DFT results

Q: What does r2SCAN with HSE06 band edges give for the point defect Ge(i) in GeO6Si2 in C2/c, No. 15 (remark: further charges may be stable)?
A: The zero-phonon line for electron capture in charge state +2 is 3.46 eV, the d_FC (electron capture, initial charge state +2) is 1.71 eV, the emission peak energy for radiative electron capture in charge state +2 is 1.75 eV and the photoluminescence linewidth at 300 K for recombination of a conduction-band electron with the defect in charge state +2 is 0.79 eV.

Q: What does r2SCAN with HSE06 band edges give for the point defect O(F) in FK5O13Si4Y2 in P21/m, No. 11 (remark: further charges may be stable)?
A: The zero-phonon line for electron capture in charge state 0 is 4.52 eV, the d_FC (electron capture, initial charge state 0) is 1.41 eV, the avg. phonon energy (e⁻ capture at q = 0) is 49 meV, the lower bound on the HR factor for electron capture at charge 0 is 28.9, the classical ΔE_b for nonradiative electron capture at charge 0 is 1.73 eV and the emission peak energy for radiative electron capture in charge state 0 is 3.12 eV.

Task: estimate the r2SCAN with HSE06 band edges result for the point defect Co(Pd) in Ba2CaO6Pd3 in Fmmm, No. 69 (site 8g at 0.33 0 0) (remark: further charges may be stable).
Answer: zero-phonon line for electron capture in charge state +1 1.66 eV, d_FC (electron capture, initial charge state +1) 0.90 eV, avg. phonon energy (e⁻ capture at q = +1) 40 meV, lower bound on the HR factor for electron capture at charge +1 22.5 and emission peak energy for radiative electron capture in charge state +1 0.76 eV

Task: estimate the r2SCAN with HSE06 band edges result for Ge vacancy in BaGe2 in Pnma (site 4c at 0.42 0.25 0.59).
Answer: zero-phonon line for electron capture in charge state +1 0.63 eV, d_FC (electron capture, initial charge state +1) 0.16 eV, avg. phonon energy (e⁻ capture at q = +1) 16 meV, lower bound on the HR factor for electron capture at charge +1 10.1, classical ΔE_b for nonradiative electron capture at charge +1 0.34 eV and emission peak energy for radiative electron capture in charge state +1 0.47 eV

Q: What does DD-RSH-CAM give for the point defect Ni(i) in Al3N4Y in Cm, No. 8 (remark: further charges may be stable)?
A: The zero-phonon line for hole capture in charge state +1 is 2.35 eV.

Task: estimate the r2SCAN with HSE06 band edges result for S on In's site in Bi2In4S9 in P-3c1 (site 4d at 1/3 2/3 0.02) (remark: further charges may be stable).
Answer: zero-phonon line for electron capture in charge state +1 1.09 eV, d_FC (electron capture, initial charge state +1) 0.93 eV, avg. phonon energy (e⁻ capture at q = +1) 16 meV, lower bound on the HR factor for electron capture at charge +1 56.7 and classical ΔE_b for nonradiative electron capture at charge +1 0.01 eV

Task: estimate the r2SCAN with HSE06 band edges result for O vacancy in Bi2PdZrO6 in C2 (site 4c at 0.09 0.2 0.3) (remark: further charges may be stable).
Answer: zero-phonon line for hole capture in charge state 0 1.40 eV, Franck-Condon shift d_FC for capture of a hole by a center of charge 0 0.89 eV, mean phonon energy of the q → q + 1 hole-capture transition with q = 0 22 meV, lower limit of the Huang-Rhys parameter for hole capture at q = 0 40.0 and classical NMP hole-capture barrier (initial charge state 0) 0.08 eV

Q: What does r2SCAN with HSE06 band edges give for the point defect Ca(Ba) in BaCaGa4O8 in Imm2, No. 44?
A: The zero-phonon line for electron capture in charge state +1 is 3.71 eV, the d_FC (electron capture, initial charge state +1) is 1.60 eV, the avg. phonon energy (e⁻ capture at q = +1) is 49 meV, the lower bound on the HR factor for electron capture at charge +1 is 32.3, the classical ΔE_b for nonradiative electron capture at charge +1 is 0.70 eV and the emission peak energy for radiative electron capture in charge state +1 is 2.11 eV.

Task: estimate the r2SCAN+rVV10 with HSE06 band edges result for Pr on Na's site in Na14Mg2Te9 in P-3 (site 6g at 0.02 0.35 0.09) (remark: further charges may be stable).
Answer: zero-phonon line for hole capture in charge state +1 2.08 eV, Franck-Condon shift d_FC for capture of a hole by a center of charge +1 0.48 eV, mean phonon energy of the q → q + 1 hole-capture transition with q = +1 19 meV, lower limit of the Huang-Rhys parameter for hole capture at q = +1 25.7, classical NMP hole-capture barrier (initial charge state +1) 1.35 eV and luminescence peak if a centre of charge +1 captures a hole radiatively 1.61 eV

Q: What does r2SCAN with HSE06 band edges give for the point defect Vac(Sb) in FePtSb2Ti2 in I-42d, No. 122?
A: The zero-phonon line for electron capture in charge state -1 is 0.80 eV, the d_FC (electron capture, initial charge state -1) is 0.12 eV, the emission peak energy for radiative electron capture in charge state -1 is 0.68 eV and the photoluminescence linewidth at 300 K for recombination of a conduction-band electron with the defect in charge state -1 is 0.19 eV.